DFT results

At the r²SCAN level, MgGa2O4 (No. 160) shows an effective mass of conduction electrons within the a–b plane of 0.29 m₀ and an effective mass of electrons along the crystallographic c axis of 0.28 m₀.